DFT results

Compound & Symmetry & System & Functional & Remark & Result & experiment \\
\hline
MoLiCsO4 & P63 & - & HSE06+BSE & - & binding energy of the first direct exciton 3.072 eV; optical gap (lowest bright exciton) 3.467 eV; index of refraction n at a wavelength of 589 nm accounting for electron-hole attraction 1.749 & - \\
cubic Cs2NaAlF6 & Fm-3m & +2% biaxial strain in the (001) plane & HSE06+BSE & - & binding energy of the first direct exciton 1.358 eV; index of refraction n at a wavelength of 589 nm accounting for electron-hole attraction 1.550 & - \\
N & Immm & under 3 GPa & HSE06+BSE & - & binding energy of the first direct exciton 5.163 eV; optical gap (lowest bright exciton) 7.457 eV; absorption edge at α = 10 μm⁻¹ 7.339 eV; reflectance at 589 nm 4.220 %; refractive index at 589 nm 1.517 & N2 (solid) at ambient pressure: refractive index = 1.22 (4 K) \\
Na2SnF6 & P-31m & - & HSE06+BSE & - & binding energy of the first direct exciton 2.855 eV; optical gap (lowest bright exciton) 5.357 eV; index of refraction n at a wavelength of 589 nm accounting for electron-hole attraction 1.473 & - \\
rhombohedral NbKO3 & - & - & HSE06+BSE & - & binding energy of the first direct exciton 0.587 eV; optical gap (lowest bright exciton) 4.045 eV; index of refraction n at a wavelength of 589 nm accounting for electron-hole attraction 2.361 & NbKO3 (Amm2): refractive index = 2.2 (single crystal, at 633 nm) \\
LaVO4 & I41/a & at 1.5 GPa & HSE06+BSE & doubtful & binding energy of the first direct exciton 1.268 eV; optical gap (lowest bright exciton) 3.872 eV; index of refraction n at a wavelength of 589 nm accounting for electron-hole attraction 2.241 & - \\
CsHBr2 & I4/mcm & - & HSE06+BSE & - & binding energy of the first direct exciton 0.842 eV; index of refraction n at a wavelength of 589 nm accounting for electron-hole attraction 1.853 & - \\
KB2AsO6 & R-3 & - & HSE06+BSE & - & binding energy of the first direct exciton 1.575 eV; optical gap (lowest bright exciton) 4.644 eV; index of refraction n at a wavelength of 589 nm accounting for electron-hole attraction 1.757 & - \\
anticotunnite Li2O & - & under uniaxial strain of +1% in the [010] direction, other dimensions fixed & HSE06+BSE & - & binding energy of the first direct exciton 0.935 eV; optical gap (lowest bright exciton) 6.450 eV; index of refraction n at a wavelength of 589 nm accounting for electron-hole attraction 1.811 & unstrained Li2O (cubic, Fm-3m): refractive index = 1.644 (at 589 nm, 298 K) \\
BSF & P3m1 & on the lattice of BSeF & HSE06+BSE & - & binding energy of the first direct exciton 0.842 eV; index of refraction n at a wavelength of 589 nm accounting for electron-hole attraction 2.202 & - \\
tetragonal MoBaO4 & - & +1.5% uniaxial deformation along [100] & HSE06+BSE & - & binding energy of the first direct exciton 2.038 eV; optical gap (lowest bright exciton) 3.968 eV; index of refraction n at a wavelength of 589 nm accounting for electron-hole attraction 1.937 & - \\
Sc2HfO5 & Cmcm & - & HSE06+BSE & - & binding energy of the first direct exciton 0.896 eV; optical gap (lowest bright exciton) 5.803 eV; index of refraction n at a wavelength of 589 nm accounting for electron-hole attraction 2.028 & - \\
Nb2ZrCaO8 & I-4m2 & - & G0W0+BSE & - & binding energy of the first direct exciton 0.574 eV; index of refraction n at a wavelength of 589 nm accounting for electron-hole attraction 2.042 & - \\
C4H8N2O4 & C2/m & shear strain of +2.4% between the [100] and [010] directions & HSE06+BSE & - & binding energy of the first direct exciton 2.839 eV; optical gap (lowest bright exciton) 3.514 eV & - \\
Ba2GeO4 & I4/mmm & - & HSE06+BSE & - & binding energy of the first direct exciton 0.556 eV; optical gap (lowest bright exciton) 4.030 eV; index of refraction n at a wavelength of 589 nm accounting for electron-hole attraction 2.121 & Ba2GeO4 (orthorhombic, Pnma): refractive index = 1.83 (at 589 nm, least principal value) \\
HgNa2Cl4 & Cmmm & - & G0W0+BSE & - & binding energy of the first direct exciton 1.381 eV; index of refraction n at a wavelength of 589 nm accounting for electron-hole attraction 1.765 & - \\
K4H3F & I4/mmm & - & HSE06+BSE & - & binding energy of the first direct exciton 1.074 eV; optical gap (lowest bright exciton) 3.707 eV; index of refraction n at a wavelength of 589 nm accounting for electron-hole attraction 1.863 & - \\
monoclinic Y2O3 & C2/m & +0.75% uniaxial deformation along [100] & HSE06+BSE & - & binding energy of the first direct exciton 0.610 eV; index of refraction n at a wavelength of 589 nm accounting for electron-hole attraction 2.075 & unstrained Y2O3 (B, C2/m): refractive index = 1.97 (at 589 nm) \\
h-BN & P63/mmc & -1.5% uniaxial deformation along [1-100] & G0W0+BSE & - & binding energy of the first direct exciton 0.835 eV; optical gap (lowest bright exciton) 5.818 eV; index of refraction n at a wavelength of 589 nm accounting for electron-hole attraction 2.103 & unstrained BN (hBN, P63/mmc): exciton binding energy = 149 meV (single crystal, optical absorption and cathodoluminescence); unstrained BN (hexagonal, P63/mmc): refractive index = 1.8 \\
LaHBrI & R3m & at 2 GPa & HSE06+BSE & doubtful & binding energy of the first direct exciton 0.386 eV; index of refraction n at a wavelength of 589 nm accounting for electron-hole attraction 2.414 & - \\
C3H12AlN & R3m & +3.6% (11-20) biaxial strain, out-of-plane dimension fixed & HSE06+BSE & - & binding energy of the first direct exciton 2.203 eV; optical gap (lowest bright exciton) 4.559 eV; index of refraction n at a wavelength of 589 nm accounting for electron-hole attraction 1.671 & - \\
CdBaF4 & Cmcm & - & HSE06+BSE & - & binding energy of the first direct exciton 1.204 eV; optical gap (lowest bright exciton) 4.589 eV; index of refraction n at a wavelength of 589 nm accounting for electron-hole attraction 1.577 & - \\
AlKSiO4 & I-4 & (001) in-plane biaxial strain of -0.5% & HSE06+BSE & - & binding energy of the first direct exciton 1.113 eV; reflectance at 589 nm 5.341 %; refractive index at 589 nm 1.601 & unstrained AlKSiO4 (kalsilite, P63): refractive index = 1.542 (at 589 nm) \\
CoSrO6Br & P312 & -0.5% uniaxial deformation along [0001] & HSE06+BSE & - & binding energy of the first direct exciton 1.075 eV; optical gap (lowest bright exciton) 2.252 eV & - \\